Calculated properties

Crystal; Space group; Theory; Remark; Threshold energy hν for an absorption coefficient of 1 per micron [eV]
BaGa2GeS6; P1, triclinic; r2SCAN with independent particles and HSE06's gap, where absorption reaches 1 per μm; by direct transitions alone, 0.09 eV above the indirect gap; 3.99